First-principles data

## BaSi contact on 4H-SiC(0001)
r2SCAN with HSE06 band edges results
remark: this method failed its lab check
electron Schottky barrier: 0.97 eV
hole Schottky barrier: 2.17 eV

## Ga substituting for Si at the NiSi₂(110)/Si(110) interface, areal density 1.59 × 10¹⁴ cm⁻²
HSE06 results
remark: an idealized interface; the same calculation in r2SCAN failed its lab check
Schottky barrier height for electrons, φ_Bn: 0.45 eV
p-type Schottky barrier height: 0.70 eV

## NbC contact on InP(100)
r2SCAN with HSE06 band edges results
remark: this method failed a lab check: a barrier's change between two contacts on one III–V crystal; this method failed a lab check: a barrier's change between two nitrides or other such compounds on Si or Ge
electron Schottky barrier: 0.44 eV
hole Schottky barrier: 0.90 eV

## Sb contact on 6H-SiC(0001̄)
r2SCAN with HSE06 band edges results
remark: this method failed its lab check
electron Schottky barrier: 1.76 eV
hole Schottky barrier: 1.15 eV

## Pd₂Ga contact on α-Ga₂O₃(0001)
r2SCAN with HSE06 band edges results
remark: this method failed its lab check
electron Schottky barrier: 1.67 eV
hole Schottky barrier: 2.95 eV

## IrGe contact on AlGaN₂(0001̄)
r2SCAN with HSE06 band edges results
remark: this method failed its lab check
electron Schottky barrier: 2.11 eV
hole Schottky barrier: 2.08 eV

## RuGa₂(010) (Fddd) with a La(111) (Fm3̄m) overlayer
r2SCAN+rVV10 with HSE06 band edges results
remark: this method failed a lab check: a barrier's change between two metals on one substrate
electron Schottky barrier: 0.76 eV
hole Schottky barrier: -0.17 eV

## CaSi contact on Si(100), with segregated Pt
r2SCAN with HSE06 band edges results
remark: this method failed its lab check
electron Schottky barrier: 0.66 eV
hole Schottky barrier: 0.46 eV

## HfC on GaN(10-10)
r2SCAN with HSE06 band edges results
remark: this method failed its lab check
electron Schottky barrier: 0.68 eV
hole Schottky barrier: 2.47 eV

## BaS(100) (Fm3̄m) with a TmTl(111) (Pm3̄m) overlayer
r2SCAN+rVV10 with HSE06 band edges results
remark: this method failed a lab check: a barrier's change between two metals on one substrate; 4f levels left out
electron Schottky barrier: 0.17 eV
hole Schottky barrier: 2.90 eV

## Ni₂B contact on GaN(0001̄)
r2SCAN with HSE06 band edges results
remark: this method failed its lab check
electron Schottky barrier: 0.53 eV
hole Schottky barrier: 2.62 eV

## Ti₃Rh₅ contact on InGaP₂(001)
r2SCAN with HSE06 band edges results
remark: this method failed its lab check
electron Schottky barrier: 0.72 eV
hole Schottky barrier: 1.01 eV